Simulation summary

## tetragonal Pt9SnZr2 (space group P4/mmm)
r2SCAN results
unscreened plasma energy of free electrons: 1.73 eV
least unscreened plasma energy over polarisations: 1.49 eV
lowest plasmon: 13.12 eV
sunlight absorbed by an opaque piece: 42 %
daylight through a 10 nm film: 12 %
width of hyperbolic range: 0.00 eV

## rhombohedral BiCsInLi (space group R3m)
PBEsol results
remark: doubtful: the gap is so narrow that the bands may be inverted
mean electron mass: 0.34 electron masses

## orthorhombic AsAuPd2 (space group Cmcm)
r2SCAN results
permittivity at 633 nm (ε1): -4.9
permittivity at 633 nm (ε2): 19

## tetragonal Ge2HfN4 (space group I-42d)
MS-PBEl results
volume: 11.8 Å³ per atom